formula  symmetry  theory  remark  result
Sc2CoZn  Cmcm  r2SCAN  -  T_MF 493 K; Weiss constant θ 493 K
CoAgZn2  P4/mmm  r2SCAN  With all its spins parallel, the crystal lies 89 meV per spin above this order in r2SCAN, which is far less than in the model. So its spins don't follow the model, and none of these values can be relied on  T_MF 675 K; Weiss constant θ -875 K; spin wave (SW) bandwidth W_SW 292 meV; maximum spin-wave velocity 98 km/s
RaMn2P2  I4/mmm  r2SCAN  -  T_MF 1210 K; Weiss constant θ -2930 K; spin wave (SW) bandwidth W_SW 146 meV; maximum spin-wave velocity 39 km/s
Ti3RuPd2  P4/mmm  r2SCAN  -  T_MF 277 K; spin wave (SW) bandwidth W_SW 376 meV
Cs8Ir3O8  C2/m  r2SCAN  -  T_MF 19 K; Weiss constant θ 19 K; spin wave (SW) bandwidth W_SW 19 meV
Ni4PtIn  F-43m  r2SCAN  -  T_MF 233 K; Weiss constant θ 233 K; spin wave (SW) bandwidth W_SW 446 meV
Sc2TiAl3  Imma  r2SCAN  -  T_MF 314 K; Weiss constant θ 207 K; spin wave (SW) bandwidth W_SW 212 meV; maximum spin-wave velocity 37 km/s